Computed values

We ran DFT-r2SCAN on Na2PtPb4 intermetallic [P4/mmm] and found that its magnetic moment is 0.00 μB per formula unit.
We ran DFT-r2SCAN on RbK3Nb3SbO12 [R-3m] and found that its magnetic moment is 0.00 μB per formula unit.
We ran DFT-HSE06 on YCo2Ag [P4/mmm] (remark: another spin order may be lower) and found that its magnetic moment is 2.01 μB per formula unit.
When NbRh4In3 intermetallic [I4/mmm] is calculated with DFT-r2SCAN, the magnetic moment is 0.00 μB per formula unit.
We ran DFT-r2SCAN on Zn2Si5O12 [P2] and found that its magnetic moment is 0.00 μB per formula unit.
When Hg4PoS3 [P-43m] is calculated with r²SCAN+rVV10, the magnetic moment is 0.00 μB per formula unit.
When Cs2MnHgF6 [I4/mmm] is calculated with DFT-r2SCAN, the magnetic moment is 0.00 μB per formula unit.
We ran DFT-PBE on NbWFe2Ga4Ge4 [I-42m] (remark: not the ground state) and found that its magnetic moment is 3.68 μB per formula unit.
When CoCu5 intermetallic [P2/m] is calculated with PBEsol+SOC (remark: another spin order may be lower), the magnetic moment is 1.26 μB per formula unit.
We ran BEEF-vdW on Fe2PtNi6 intermetallic [C2/m] and found that its magnetic moment is 9.63 μB per formula unit.
When Hg3AsS4Cl [P63mc] is calculated with HSE06+D3, the magnetic moment is 0.00 μB per formula unit.
When lutetium copper oxide (LuCuO2) [R-3m] is calculated with DFT-HSE06, the magnetic moment is 0.00 μB per formula unit.